First-principles data

Calculations on BaNiNpS$_{3}$ (#63) with r2SCAN yield a quadrupole coupling size (Ni) of 7.66 MHz and a highest NQR line (Ni) of 3.94 MHz.